Calculated properties

BaCaGe4 (space group Immm) was studied in r2SCAN, where its formation energy per atom equals -0.47 eV per atom.
Within r2SCAN+SOC, Zr5CoRu4 (space group P4/mmm) is found to have a Co orbital magnetic moment (spin quantization axis along c) of 0.053 μ_B and a mL(Co) with spins along the a direction of 0.053 μ_B.
Y₂PtGe (space group P2₁/m) was studied in r2SCAN, where its plasma frequency equals 2.06 eV, its rms electron group velocity at EF equals 4.63 ×10⁵ m/s, its ρλ equals 57.0 ×10⁻¹⁶ Ω m², its minimum unscreened plasma frequency equals 0.97 eV, its maximum plasma frequency equals 2.66 eV and its ρλ along the most favorable axis equals 36.9 ×10⁻¹⁶ Ω m².
Within r2SCAN, Mg₄Au (space group I4/m) is found to have a plasma frequency of 6.57 eV, an rms electron group velocity at EF of 10.2 ×10⁵ m/s, a ρλ of 12.4 ×10⁻¹⁶ Ω m², a minimum unscreened plasma frequency of 6.56 eV, a maximum plasma frequency of 6.61 eV and a ρλ along the most favorable axis of 12.3 ×10⁻¹⁶ Ω m².
Tl₂LiCrH₆ (space group P3̄m1) was studied in PBEsol+DMFT, where its long-time d-shell moment in the paramagnet (maximum over sites) equals 3.112 μ_B and its maximum short-time (τ = 0) d-shell moment equals 3.323 μ_B.
Within r2SCAN, Fe₂Co₂Ni₅ (space group C2/m) is found to have a product of resistivity and electron mean free path along the least favourable axis of 10.6 ×10⁻¹⁶ Ω m² and a transport spin polarization of 82 %.
Within r2SCAN, Sb₄GaPAs₄ (space group R3m) (constrained to the In₄GaPAs₄ lattice) is found to have a lowest zone-centre optic mode frequency (negative when imaginary) of -45.15 1/cm.
Mo2CoRu (space group I4/mmm) was studied in r2SCAN+SOC, where its Co orbital magnetic moment (spin quantization axis along c) equals 0.064 μ_B, its mL(Co) with spins along the a direction equals 0.057 μ_B and its mL(Ru) with spins along the a direction equals 0.000 μ_B.
CoPd₂Se₂ (space group Ibam) was studied in r2SCAN+SOC, where its MAE density equals 0.25 MJ/m³ and its magnetocrystalline anisotropy energy equals 0.12 meV per magnetic atom.
Within PBEsol+DMFT, CoPd3 (space group I4/mmm) is found to have a long-time d-shell moment in the paramagnet (maximum over sites) of 1.909 μ_B and a maximum short-time (τ = 0) d-shell moment of 2.006 μ_B.
Within r2SCAN, Na₇Y₂(P₃O₁₀)(P₂O₇)₂ (space group P2/c) is found to have an energy above the hull (EAH) of 9 meV atom⁻¹, a cohesive energy per atom of 5.36 eV per atom and a crystal density of 2.95 g/cc.
Within HSE06+BSE, MgLiVO₄ (space group Cmcm) (at a pressure of 5 GPa) is found to have an EB of the lowest-lying direct exciton of 1.893 eV, an energy of the lowest optically active exciton of 3.469 eV and a n(589 nm) with excitonic effects of 2.034.
Within PBEsol, ordered Ta₀.₅Nb₀.₅MnNi₂ (space group P4/mmm) (+0.5% [001] uniaxial strain) is found to have an electronic density of states near the Fermi level (within about 0.2 eV) of 0.694 states/eV per atom, a spin polarization near EF of -29.78 %, a largest local magnetic moment (spin contribution) of 2.091 μ_B, an energy relative to the unstrained structure of 0.169 meV atom⁻¹ and a σ (uniaxial, tension positive) of 1.246 GPa.
Within r2SCAN+SOC, BaMg₅Si₃ (space group Cmcm) (remark: The undoped crystal's own electrons and holes change the coefficient by 10 μV/K or more up to 10¹⁹ per cm³ at 300 K, up to 10²⁰ at 600 K and up to 10²⁰ at 900 K, and the second set's often at heavier doping and lower temperature too. Those values, of which some even have their sign reversed, hang on the overlap, and on giving electrons and holes the same relaxation time. r2SCAN can close a real gap. HSE06 gives these bands a gap of 0.07 eV) is found to have an intrinsic S at T = 300 K (DOS scattering model) of 8 μV K⁻¹, an intrinsic S at T = 600 K (DOS scattering model) of -10 μV K⁻¹ and an intrinsic S at T = 900 K (DOS scattering model) of -16 μV K⁻¹.
GeF₂(0 1 0) surface (space group P2₁2₁2₁) (terminated by a half-occupied layer of Ge over F, F, F, F, 2 Ge and F, from the bulk band edges) was studied in r2SCAN+rVV10, where its surface ionization energy equals 6.68 eV.
Within PBEsol, LuBiC₃N₆ (space group R3) (under biaxial strain of -2% in the (0001) plane) is found to have a V/N of 15.8 Å^3/atom.